[r²SCAN+rVV10 shifted to the HSE06 gap] MgSb [Pbca]: long-wavelength limit of the optical refractive index n_∞ = 3.78, electronic dielectric constant = 14.3, optical constant n at 589 nm = 4.61, birefringence Δn at long wavelengths = 0.288, birefringence at 589 nm = 0.686, direct absorption edge (α = 1 μm⁻¹) = 1.16 eV
[r²SCAN+rVV10 shifted to the HSE06 gap] Rb₄Na₂BiSb [P6̄m2, hexagonal]: long-wavelength limit of the optical refractive index n_∞ = 2.69, electronic dielectric constant = 7.23, optical constant n at 589 nm = 3.21, birefringence Δn at long wavelengths = 0.139, birefringence at 589 nm = 0.071, direct absorption edge (α = 1 μm⁻¹) = 0.84 eV
[r²SCAN+rVV10 shifted to the HSE06 gap] TlIn₂UCl₈ [P2/m, monoclinic]: long-wavelength limit of the optical refractive index n_∞ = 2.21, electronic dielectric constant = 4.88, optical constant n at 589 nm = 1.96, birefringence Δn at long wavelengths = 0.380, birefringence at 589 nm = 0.366, direct absorption edge (α = 1 μm⁻¹) = 1.21 eV
[r²SCAN+rVV10 shifted to the HSE06 gap] Rb₂KAlCl₆ [Fm3̄m, cubic]: long-wavelength limit of the optical refractive index n_∞ = 1.63, electronic dielectric constant = 2.67, optical constant n at 589 nm = 1.65, V-number = 51, direct absorption edge (α = 1 μm⁻¹) = 6.71 eV, computed optical absorption onset relative to E_g = 0.51 eV